Mg2RuRhAs2 (Ibam) / r2SCAN meta-GGA / plasma frequency: 2.74 eV / rms Fermi velocity ⟨v_F²⟩^(1/2): 3.41 ×10⁵ m/s / figure of merit ρ_0λ: 23.8 ×10⁻¹⁶ Ω m² / minimum unscreened plasma frequency: 2.64 eV / plasma frequency along the direction where it is highest: 2.81 eV / product of resistivity and electron mean free path along the most favourable axis: 22.4 ×10⁻¹⁶ Ω m²
Ca2Sc2Si2O (I4/mmm) / r2SCAN meta-GGA / absorption cross section per particle volume (C_abs/V) for a small sphere immersed in water, 400 to 700 nm: 15 μm²/μm³ / absorption cross section per particle volume (C_abs/V) for a small sphere immersed in water, 700 to 1350 nm: 5.0 μm²/μm³
RhPrSr3O6 (No. 167) / r2SCAN meta-GGA / shortest Rh–O bond length: 2.10 Å / shortest Pr–O bond length: 2.39 Å / shortest Sr–O bond length: 2.58 Å
YMg2CBi (P4/mmm) / r2SCAN meta-GGA / principal component of the electric field gradient at the carbon site: -2.11 ×10²¹ V/m² / quadrupole asymmetry parameter for carbon: 0.00 / principal component of the electric field gradient at the bismuth site: 17.6 ×10²¹ V/m² / quadrupole asymmetry parameter for bismuth: 0.00 / unsigned quadrupole coupling constant (QCC) of Bi: 179 MHz / highest-frequency Bi NQR line: 29.9 MHz
Y2CaSrS4 (No. 10) / r2SCAN meta-GGA / ε′(633 nm): -1.3 / Im(ε) at 633 nm: 1.2
TlInRuH6 (P312) / r2SCAN meta-GGA / lowest ω_opt(Γ) (< 0 if imaginary): 32.22 cm⁻¹
Nb2ZrB6 (No. 191) / r2SCAN meta-GGA / bare Drude plasma energy: 7.13 eV / unscreened plasma energy (minimum over polarisation directions): 7.05 eV / energy of the lowest plasmon mode: 22.25 eV / localized surface plasmon resonance quality factor −ε_1/ε_2 at 633 nm: 0.72 / solar absorptance α_s (opaque): 32 % / visible light transmission (VLT) through a 10 nm film: 35 %
C7H9AgF4O4S2 (No. 2) / r2SCAN+rVV10 / hydrostatic pressure coefficient of the energy gap: -138 meV/GPa / theoretical bandgap volume deformation potential α_V: 2.31 eV / theoretical volume deformation potential of the minimum direct band gap: 2.05 eV / bulk modulus B: 16.8 GPa
C2H2F3KO4S (No. 14) / r2SCAN+rVV10 / c-axis hole effective mass: 6.7 m0 / b-axis hole mass m_h,b: 32 m0
Al3Fe2Y3O12 garnet / r2SCAN+U / VB1–VB2 splitting in the spin channel of the VBM: 0.00 eV
InAl3Ga3P4Sb3 (Cm), +3% biaxial strain in the (001) plane / GGA-PBEsol / lowest ω_opt(Γ) (< 0 if imaginary): 36.00 cm⁻¹
Y3CaTe4 (No. 221) / GGA-PBEsol / K_0: 62 GPa
InZnEu (No. 44) / GGA-PBEsol / spin polarisation in the vicinity of the Fermi level: 73.65 % / highest spin magnetic moment among all atomic sites: 6.812 μ_B
GaN, Cd-on-Ga substitution adjacent to a Li-on-Ga substitution (Cd_{Ga}–Li_{Ga}) / HSE06 hybrid DFT (remark: the host may rearrange around Cd_Ga–Li_Ga(0)) / binding energy of the complex (Cd_{Ga}^0 + Li_{Ga}^0 -> (Cd_{Ga}-Li_{Ga})^0, > 0 is attractive): 1.05 eV
CoNaRb2F6 (No. 71) / r2SCAN+U / G: 22.6 GPa / tensile modulus: 58.8 GPa / Poisson ratio: 0.30 / volumetric mass density: 4.11 g cm⁻³ / bulk modulus B: 48.5 GPa / elastic anisotropy (universal index): 0.90
MoZrN (No. 129) / HSE06 hybrid DFT / theoretical VBM–CBM gap: 0.00 eV